First-principles data

According to HSE06, trigonal Mg4Cd4S7Se (space group No. 156) has a calculated lowest direct band-gap energy E_dir of 2.830 eV and a directionally averaged hole effective mass (harmonic mean) of 0.644 m0. According to r2SCAN+rVV10, C9H15NOS (space group P-1) has a calculated smallest valence-to-conduction band separation at the same k-point of 3.78 eV.